DFT-r2SCAN gives Na on top of GaN (10-10) an interface energy per unit area of 1.16 J/m².
DFT-r2SCAN predicts that Pt on 6H-SiC(0001) has an interface energy per unit area of -0.73 J/m².